Simulation summary

[the learned potential PET-MAD, at its own relaxed structure and not DFT's] Ge₈Nb₇ (space group C2): volume V after geometry optimisation with a machine-learned force field = 16.72 Å³/atom, formation energy from a machine learning potential at its own optimized geometries = -0.244 eV per atom, energy relative to competing phases from a machine-learning potential at its own optimized geometries = 187 meV atom⁻¹
[r2SCAN+DMFT at 600 K with a fixed double counting] CoIrZn₂ (space group I4/mmm), double counting: fixed, bands: r2scan, kelvin: 600: magnetic-ion contribution to the states at the poorer edge of the DMFT gap (0 if there is no gap or a wide band sets it) = 0.00 %